Task: estimate the HSE06 hybrid DFT result for In2BaAs2(10-1) surface in P2/m, #10 (outermost layer a half layer of Ba, subsurface Ba, from the bulk band edges).
Answer: surface electron affinity 1.5 eV

Q: What does r2SCAN meta-GGA give for Ir2AuS4 in Fd-3m, #227?
A: The formation energy from the elements is -0.4 eV atom⁻¹.